Computed values

| Crystal | Symmetry | Theory | Result |
|---|---|---|---|
| matlockite-type BaClF | P4/nmm | vdW-DF2 | conventional cell volume 149.3 Å³; number of atoms in the cell 6 |
| rutile SnO2 | P42/mnm | vdW-DF | conventional cell volume 80.42 Å³; number of formula units Z 2 |
| HfTiO4 (hafnium titanate) | Pmc21 | PBEsol | conventional cell volume 219.4 Å³; number of atoms in the cell 12 |
| Tl2Zn3Se4 | Ibam | r2SCAN | conventional cell volume (36 atoms) 923.4 Å³ |